Calculated properties

1. LaAs2 (space group P21/c), Si on As's site, site 4e at 0.28 0.62 0.45: r2SCAN+rVV10 with HSE06 band edges no. of unpaired electrons for defect charge 0 1, no. of unpaired electrons for defect charge -1 0.00
2. BaCaOTe (space group P6$_{3}$mc, #186): HSE06 hybrid DFT lowest zone-center optical phonon frequency (negative if imaginary) 46.81 cm⁻¹
3. Sr9Pb3N2 (space group P-3m1): r2SCAN meta-GGA Bader volume averaged over Sr sites 22.8 Å³, Bader volume averaged over Pb sites 63.6 Å³, Bader volume averaged over N sites 20.4 Å³
4. chalcopyrite copper aluminum diselenide, antisite selenium on the aluminum sublattice, growth conditions giving the lowest defect formation energy: r2SCAN with HSE06 band edges formation energy ΔE$_{f}$ with the Fermi level at the center of the bandgap 1.54 eV
5. cubic Al (111) deposited on hexagonal AlB$_{2}$ (10$\bar{1}$1), fit 2: r2SCAN+rVV10 interfacial work of separation 1.70 J/m2, shortest interatomic distance across the interface 2.18 angstrom, work function of Al minus that of AlB$_{2}$ -0.353 eV
6. CaMnRuSi$_{2}$ (space group I$\bar{4}$m2, #119), magnetic moments in a 120° spiral: HSE06 hybrid DFT (remark: doubtful) energy relative to the ferromagnetically initialized state 177.9 meV per Mn atom
7. SrSnO$_{3}$–LaSc$_{0.75}$Lu$_{0.25}$O$_{3}$ heterointerface, strained to SrSnO$_{3}$ (001): a dielectric-dependent hybrid + SOC valence band step from LaSc$_{0.75}$Lu$_{0.25}$O$_{3}$ to SrSnO$_{3}$ -0.888 eV, calculated energy gap of SrSnO$_{3}$ 4.281 eV, calculated energy gap of LaSc$_{0.75}$Lu$_{0.25}$O$_{3}$ 6.028 eV
8. tetragonal rutile tin dioxide, vacancy–niobium defect pair (Va$_{Sn}$–Nb$_{Sn}$): HSE06 hybrid DFT (remark: the host may rearrange around Nb_Sn–v_Sn(0); Nb_Sn–v_Sn can rearrange into a lower defect) total magnetic moment in charge state 0 1 μB
9. amorphous Si37Al35La28 oxide: r2SCAN+rVV10 (remark: a learned potential made the glass; this method failed its lab check; its conductivities tend to be low) Allen-Feldman thermal conductivity at 100 K 0.372 W/mK, Allen-Feldman thermal conductivity at 150 K 0.519 W/mK, Allen-Feldman thermal conductivity at 200 K 0.625 W/mK, Allen-Feldman thermal conductivity at 250 K 0.700 W/mK, Allen-Feldman thermal conductivity at 400 K 0.828 W/mK, Allen-Feldman thermal conductivity at 500 K 0.871 W/mK
10. Pm-3m NiAl(110) on Pca21 HfO2(110): r2SCAN+rVV10 (remark: this method failed a lab check: work of separation) interfacial work of separation 1.91 J/m2
11. VPd$_{9}$Cu$_{2}$ (space group P4/mmm, #123): r2SCAN meta-GGA formation energy per atom -0.14 eV/atom
12. Mo3VSe7Te (space group Cm), sheet, 1 layer: HSE06+D3(BJ) calculated bandgap 0.00 eV
13. MoRu$_{3}$ (space group Pmmn, #59): r2SCAN meta-GGA elastic modulus c$_{11}$ 604 GPa, elastic modulus c$_{12}$ 198 GPa, elastic modulus c$_{13}$ 197 GPa, elastic modulus c$_{22}$ 542 GPa, elastic modulus c$_{23}$ 203 GPa, elastic modulus c$_{33}$ 541 GPa
14. YSc$_{2}$SnB (space group P4/mmm, #123): r2SCAN meta-GGA ε$_{2}$ at 0.5 eV excluding the intraband (Drude) term 20, ε$_{2}$ at 0.75 eV excluding the intraband (Drude) term 15, ε$_{2}$ at 1 eV excluding the intraband (Drude) term 16, ε$_{2}$ at 1.25 eV excluding the intraband (Drude) term 19, ε$_{2}$ at 1.5 eV excluding the intraband (Drude) term 19, ε$_{2}$ at 2 eV excluding the intraband (Drude) term 17
15. Na$_{3}$Sc$_{2}$InS$_{6}$ (space group C2/m, #12): r2SCAN meta-GGA calculated bandgap 2.11 eV
16. CaAg2NpCl8 (space group P2/m): r2SCAN+rVV10 density of states effective mass for electrons 23 m_0, conduction band effective density of states N$_{c}$ at 300 K 2.8e+21 per cm³, energy of the next same-spin conduction band above the lowest conduction band 0.04 eV, hole effective mass m$_{h}$* 2.3 m_0, valence-band density-of-states effective mass 4.1 m_0, effective density of states in the valence band at 300 K 2.1e+20 per cm³
17. Cd2Zn2S3Se (space group P2), neutral Se vacancy, 32-atom cell, from the pure elements: r2SCAN meta-GGA formation enthalpy 3.07 eV
18. ordered Ga$_{0.8}$Al$_{0.2}$Sb (space group R3m, #160), antimony interstitial: r2SCAN+rVV10 with HSE06 band edges ZPL position for electron capture by a center of charge 0 0.52 eV, reorganization energy for electron capture by the q = 0 defect 0.31 eV
19. LaSH (space group P-6m2): HSE06 hybrid DFT cell volume per atom 18.1 Å³/atom
20. C$_{12}$H$_{14}$O$_{2}$S (space group P$\bar{1}$, #2): r2SCAN+rVV10 elastic modulus c$_{44}$ 5.7 GPa, elastic modulus c$_{55}$ 4.4 GPa, elastic modulus c$_{66}$ 9.4 GPa, elastic modulus c$_{14}$ 0.2 GPa, elastic modulus c$_{15}$ -1.2 GPa, elastic modulus c$_{16}$ -0.1 GPa
21. RbCu$_{2}$VS$_{4}$ (space group Ama2, #40): MS2 formation energy per atom -0.84 eV/atom
22. Ba$_{3}$Pd$_{4}$Ge$_{2}$ (space group C2/m, #12): r2SCAN meta-GGA real part of the dielectric function at 633 nm 0.22, imaginary part of the dielectric function at 633 nm 11
23. carbon disulfide (CS$_{2}$) (space group Pbcn, #60): HSE06+D3 calculated bandgap 4.08 eV
24. Ag$_{2}$CdSnSe$_{2}$S$_{2}$ (space group Fmm2, #42), iron incorporated on the tin sublattice: r2SCAN+rVV10 with HSE06 band edges no. of unpaired electrons for defect charge 0 4, no. of unpaired electrons for defect charge -1 5
25. Ta2WB6 (space group R-3m): r2SCAN meta-GGA lowest zone-center optical phonon frequency (negative if imaginary) 90.72 cm⁻¹
26. ZrTiNSe (space group R3m): PET-OMat-S (machine-learned potential) (remark: without LO-TO splitting) top zone-centre optical mode 468 cm⁻¹
27. Y$_{2}$ScN$_{3}$ (space group Immm, #71): r2SCAN meta-GGA bulk modulus K 180 GPa
28. ordered Mg$_{0.125}$Cd$_{0.875}$Te (space group F$\bar{4}$3m, #216), neutral vacant magnesium site, at the Mg-rich extreme: r2SCAN+rVV10 unrelaxed defect formation energy 4.24 eV, change in net magnetisation 0.0 μB
29. ordered KMg$_{0.5}$Zn$_{0.5}$As (space group Ibam, #72): HSE06 hybrid DFT calculated minimum direct band gap 1.76 eV
30. Sc$_{2}$FeC$_{2}$ (0 1 0) (space group C2/m, #12), 9.2 Å thin film: r2SCAN+rVV10 net magnetization 0.46 μB/atom
31. SrRh$_{2}$Ga$_{2}$ (space group Cmme, #67), silicon incorporated on the gallium sublattice (4-fold site), substituted fraction x = 1/12: GGA-PBEsol substitution energy -0.42 eV
32. YPd$_{2}$Al (space group P6$_{3}$/mmc, #194): r2SCAN meta-GGA calculated density 7.30 g/cm^3, signed distance to the hull of all other phases (positive above) -9 meV/atom, cohesive energy 4.94 eV/atom, density of states at the Fermi level 0.54 per eV per atom